Within DFT (LDA), the Sc-Au compound ScAu [Pm3̄m] is found to have a unit-cell volume of 36.54 Å³ and a number of atoms in the cell of 2.